We ran DFT (r2SCAN) on CuNiPdSe₄ (space group Imma) and found that its magnon energy bandwidth is 306 meV.

We ran DFT (r2SCAN) on Sr₂Sc₂Sb₂S (space group I4/mmm) and found that its magnon energy bandwidth is 195 meV.

When Na₂Tl₃RuO₆ (space group C2/m) is calculated with DFT (r2SCAN), the magnon energy bandwidth is 283 meV.